Q: What does an optimally tuned hybrid (PBE-based) give for In<sub>2</sub>O<sub>5</sub>Si (Pnnm, No. 58)?
A: The tuned short-range exact-exchange admixture is 25.4 % and the spread Ω of the Wannier function used in the optimal tuning is 1.09 Å².

Q: What does an optimally tuned hybrid (PBE-based) give for SrLa4Si3O13 (P63)?
A: The tuned short-range exact-exchange admixture is 25.1 % and the spread Ω of the Wannier function used in the optimal tuning is 1.24 Å².

Task: estimate the an optimally tuned hybrid (PBE-based) result for S<sub>3</sub>SbSc (P2<sub>1</sub>/m, No. 11).
Answer: tuned short-range exact-exchange admixture 26.8 % and spread Ω of the Wannier function used in the optimal tuning 2.15 Å²